Task: estimate the SevenNet-0 (machine-learned potential) result for Hf₂Si₄TiZr [Pm] (-4.5% uniaxial strain along [100], other dimensions held).
Answer: energy relative to the unstrained cell 29.86 meV/atom and uniaxial stress, positive in tension -13.04 GPa

Q: What does r2SCAN meta-GGA give for ordered Hf₀.₂₅Zr₀.₇₅O₂ [P1] (remark: signs depend on the cell's orientation)?
A: The Pockels coefficient (r11) is -0.26 pm/V, the Pockels coefficient (r13) is 0.20 pm/V, the Pockels coefficient (r63) is -0.15 pm/V, the Pockels coefficient (r62) is 0.14 pm/V, the Pockels coefficient (r21) is -0.13 pm/V and the Pockels coefficient (r51) is 0.13 pm/V.

Task: estimate the r2SCAN+rVV10 result for C7H6N2O5 [Cc].
Answer: energy of formation -0.15 eV per atom

Q: What does r2SCAN meta-GGA give for C40 TaSi2 [P6222]?
A: The resistivity at 300 K is 29.0 μΩ cm.
In experiments on it, the resistivity is 46 μΩ cm.

Q: What does r2SCAN meta-GGA give for Y2Sc4Sn3O2 [I4/mmm]?
A: The net moment is 0.05 μB per atom.

Task: estimate the r2SCAN meta-GGA result for Rh₂TaTi [P4/mmm].
Answer: net moment 0.00 μB per atom

Q: What does r2SCAN with HSE06 band edges give for carbon incorporated on the arsenic sublattice in As₄CdGa₄Se [R3m] (site 3a at 0 0 0.85, in the growth that favours it most)?
A: The formation energy with Fermi level in mid gap is 1.79 eV.

Q: What does r2SCAN meta-GGA give for Ba5Sr3 [Cmmm]?
A: The bulk modulus is 10 GPa.

Q: What does r2SCAN meta-GGA give for AlCdGd₃S₇ [P6₃] (remark: without LO-TO splitting)?
A: The top optical phonon is 461 cm⁻¹.

Task: estimate the r2SCAN meta-GGA result for KO₄PuSr [Cm].
Answer: volume 17.0 Å³ per atom

Q: What does r2SCAN meta-GGA give for Al₄B₆O₁₅ [R3]?
A: The largest Pockels coefficient is 1.08 pm/V, the largest n3r is 4.38 pm/V and the largest n3r over the permittivity along the field is 0.82 pm/V.

Task: estimate the r2SCAN meta-GGA result for Al₃La₂Pt [P6₃/mmc].
Answer: bulk modulus 84 GPa

Q: What does r2SCAN meta-GGA give for Fe₄Ni₁₅Rh [P4/mmm]?
A: The states at the Fermi level is 0.77 per eV per atom.

Q: What does r2SCAN meta-GGA give for RuB2 [Pmmn]?
A: The states at the Fermi level per eV per atom of its element (Ru 4d) is 0.34 and the states at the Fermi level per eV per atom of its element (B 2p) is 0.091.

Task: estimate the r2SCAN with HSE06 band edges result for Li on Sr's site in LiSr2(CN2)Br3 [Fd-3m] (in the growth that favours it most) (remark: further charges may be stable).
Answer: formation energy with Fermi level at valence band top (charge 0) 2.71 eV and formation energy with Fermi level at valence band top (charge -1) 3.82 eV

Task: estimate the r2SCAN meta-GGA result for AsHgO₃ [P-31m].
Answer: mean Bader charge (Hg) 0.68 e, mean Bader charge (As) 2.87 e and mean Bader charge (O) -1.18 e

Q: What does DFT (PBEsol) give for AuBrS₂ [C222₁]?
A: The mean electron mass is 0.37 electron masses.

Q: What does r2SCAN+rVV10 give for CaCl₁₂Mg₅ [C2/m]?
A: The electrons per atom (filled shells, Cl 3p) is 5.7 and the band centre from the valence band top (filled shells, Cl 3p) is -1.48 eV.

Task: estimate the r2SCAN+SOC result for CoFe₅ [P-3m1].
Answer: spin magnetisation 2.51 T

Task: estimate the r2SCAN meta-GGA result for GaSc₅ [Cm].
Answer: calculated band gap 0.00 eV

Q: What does r2SCAN meta-GGA give for AsCdO₅Tl [C2/c]?
A: The energy above hull is 32 meV/atom, the cohesive energy is 3.72 eV/atom, the density is 7.01 g/cm³ and the formation energy with spin-orbit coupling is -1.180 eV/atom.

Q: What does r2SCAN meta-GGA give for AlBa₂Si [P2₁/m]?
A: The calculated band gap is 0.00 eV.

Q: What does r2SCAN meta-GGA give for elpasolite Cs₂F₆NaSc [Fm-3m] (remark: The zero-point shift is larger than 1.5 eV, far beyond any that we have tested, so it's doubtful)?
A: The mean static permittivity is 7.0, the mean polar phonon is 41 meV and the mean phonon is 26 meV.

Q: What does PBEsol+DMFT give for Fe₅Ir [Cmmm]?
A: The largest lasting moment of a d shell in the paramagnet is 2.066 μB and the largest instantaneous moment of a d shell is 2.492 μB.

Q: What does SG4 give for MgS₂Se₃Zn₄ [R3m]?
A: The mean electron mass is 0.13 electron masses.

Task: estimate the DFT (PBEsol) result for alpha-O₄TeV (+1.5% biaxial strain in the (100) plane, other dimensions held).
Answer: net moment 0.17 μB per atom

Q: What does r2SCAN meta-GGA give for Co₆P₄Y [P-6m2]?
A: The shear modulus is 107 GPa, the Young's modulus is 271 GPa, the Poisson ratio is 0.27, the density is 7.30 g/cm³, the hydrostatic bulk modulus is 200 GPa and the universal anisotropy index is 0.15.

Task: estimate the a calculation of effective masses (r2SCAN on HSE06's structure, without spin-orbit coupling) result for MgGa2SiN4 [I-42m].
Answer: holes' distance to the next band at their edge 0.66 eV

Q: What does r2SCAN+SOC give for electrons in CaGa2S4 [Cccm]?
A: The Seebeck coefficient at 300 K (doping 1e+18 per cm³) is -467 μV/K, the Seebeck coefficient at 300 K (doping 1e+19 per cm³) is -281 μV/K and the Seebeck coefficient at 300 K (doping 1e+20 per cm³) is -139 μV/K.

Task: estimate the r2SCAN meta-GGA result for SrPtNpO6 [P-31c].
Answer: energy above hull 53 meV/atom, cohesive energy 5.55 eV/atom, density 7.55 g/cm³ and formation energy with spin-orbit coupling -2.381 eV/atom

Q: What does HSE06+SOC give for AgBa₄O₁₂Sb₃ [Im-3m]?
A: The undoped Seebeck coefficient with scattering by density of states (900 K) is -698 μV/K.

Task: estimate the PET-OMAD-S (machine-learned potential) result for BaCaPb [Pnma].
Answer: volume 37.5 Å³ per atom